Computed values

AlZr5 (space group P-6m2) by r²SCAN → conventional cell volume (6 atoms) 132.5 Å³
Ga2CuSc3 (space group P-3m1) by r²SCAN → conventional cell volume (12 atoms) 217.8 Å³